Computed values

| Formula | Symmetry | Functional | Result |
|---|---|---|---|
| MoCuAl2 | P4/mmm | OFR2 | conventional cell volume 55.13 Å³; number of formula units Z 1 |
| AlInN2 | P4/mmm, No. 123 | DFT (LDA) | conventional cell volume 42.28 Å³; number of atoms in the cell 4 |
| Li3Sb | Fm-3m, No. 225 | PBE+D3 | conventional cell volume 266.4 Å³; number of atoms in the cell 16; volume per atom 16.65 Å³ |
| Ti2P | I4/mmm | DFT-r2SCAN | conventional cell volume 176.0 Å³; number of formula units Z 4 |
| Zn2CdS3 | Cmc21 | DFT-PBEsol | conventional cell volume 500.9 Å³; number of formula units Z 4 |
| AgSc2In | Pmmm, No. 47 | MS-B86bl | conventional cell volume (Z = 1) 85.87 Å³ |
| ScAlO3 | Pm-3m, No. 221 | DFT-r2SCAN | conventional cell volume (5 atoms) 47.00 Å³ |
| VPt2Ni | F222, No. 22 | MACE-MPA-0 (machine-learned potential) | conventional cell volume 221.5 Å³; number of atoms in the cell 16 |